Simulation summary

1. P-3m1 La2O3(01-11) on Pnma CaH2(001): r2SCAN+rVV10 with HSE06 band edges valence band step from the substrate to the film -1.12 eV, conduction band step from the substrate to the film 0.02 eV